* CdZn3In4 [I4/mmm]: r2SCAN+rVV10 E_form 0.13 eV atom⁻¹
* RbCaAcCl₆ (rubidium calcium actinium chloride) [P3̄1c]: r2SCAN+rVV10 NN Ca–Cl separation 2.73 angstrom, NN Ac–Cl separation 2.89 angstrom, NN Rb–Cl separation 3.25 angstrom
* RbKLi₂Se₂ (rubidium potassium lithium selenide) [P4mm], biaxial ε_∥ = -1.5%, (110) plane: MACE-MPA-0 (machine-learned potential) strain energy 1.846 meV per atom, mean in-plane stress σ_∥ (positive = tensile) -0.790 GPa
* K₂TlMoF₆ (potassium thallium molybdenum fluoride) [P2₁/c]: r2SCAN+U magnetization M 0.30 μ_B/atom
* Y-Cu-Al compound Y₃CuAl₅ [P6̄2m]: r2SCAN R at λ = 450 nm 52 %, R at λ = 550 nm 54 %, R at λ = 633 nm 56 %, R at λ = 650 nm 55 %
* Ti-Nb-Mo compound Ti₅Nb₂Mo₂ [C2/m]: r2SCAN NN Nb–Mo separation 2.60 angstrom, NN Ti–Mo separation 2.67 angstrom
* Ag₂HgGeTe₃S [Cm]: r2SCAN+rVV10 shear modulus 11.8 GPa, Young's modulus 32.2 GPa, Poisson coefficient 0.36, mass density 6.48 g cm⁻³, bulk modulus 38.3 GPa, A_U 1.7
* Sc-Mg-Pt compound Sc₄MgPt₅ [P4/mmm]: r2SCAN bulk modulus B 145 GPa
* Ni3S2 [R32]: PBEsol ρλ along the c-axis 17.79 10⁻¹⁶ Ω m²
* C12H10I2ZnN2O4 [P-1]: r2SCAN+D3(BJ) electron effective mass 2.54 m_e
* Sc₁₁Nb₃O₂₄ (scandium niobium oxide) [P1], scandium vacancy, 1a position (0.02, 0.8, 0.68), optimal growth conditions for forming this defect: r2SCAN with HSE06 band edges ΔE_f(q = +3) with the Fermi energy at the VBM 2.01 eV, ΔE_f(q = +2) with the Fermi energy at the VBM 2.39 eV, ΔE_f(q = +1) with the Fermi energy at the VBM 3.72 eV, ΔE_f(q = 0) with the Fermi energy at the VBM 5.02 eV, ΔE_f(q = -2) with the Fermi energy at the VBM 8.20 eV, ΔE_f(q = -3) with the Fermi energy at the VBM 9.62 eV
* Bi₂CrS₄ (bismuth chromium sulfide) [C2/m]: r2SCAN mass density 6.04 g cm⁻³